With DFT (r2SCAN), we obtain for the (11-20) surface of Nb7Ru6B8 (#175) (outermost layer Nb (out of NbB), subsurface Nb, B (out of NbB) and Ru) an outward displacement of the outermost Nb atoms relative to the slab centre of -0.30 angstrom.
Calculations on the (001) surface of Gd2Zn(SO4)2(TeO3)2 (#2) (outermost layer Gd, subsurface O) with DFT (r2SCAN) yield an outward displacement of the outermost Gd atoms relative to the slab centre of -0.51 angstrom.